First-principles data

DFT-HSE06 run on tetragonal MgNbPd6 [P4/mmm] finished: wavenumber of the lowest-lying optical phonon at the Brillouin zone centre (negative if imaginary) = 103.0 cm-1